DFT-r2SCAN gives AsFeTi in P4/nmm an energy above the convex hull of 26 meV per atom, a crystal binding energy relative to isolated atoms of 4.75 eV/atom, a DOS(E_F) of 0.26 per eV per atom, a bare linear specific-heat coefficient γ_b of 1.86 mJ/(mol K²) and a density of 6.90 g/cc.